Calculated properties

Ag<sub>3</sub>TeSe in R32 by DFT-r2SCAN → total DOS at the Fermi energy calculated with SOC 0.17 per eV per atom
BiGeTe<sub>3</sub>(0001) in P-31m by r²SCAN+D4 → surface ionization potential 5.26 eV
Ba-Pt-Zn compound Ba<sub>3</sub>Pt<sub>3</sub>Zn in Cmcm by DFT-r2SCAN → average net Bader charge per Ba atom 1.18 e, average net Bader charge per Pt atom -1.22 e, average net Bader charge per Zn atom 0.14 e
sodium silver osmium bromide (NaAg<sub>2</sub>OsBr<sub>8</sub>) in P2/m by r²SCAN+rVV10 → average net Bader charge per Na atom 0.87 e, average net Bader charge per Ag atom 0.56 e, average net Bader charge per Os atom 1.16 e, average net Bader charge per Br atom -0.39 e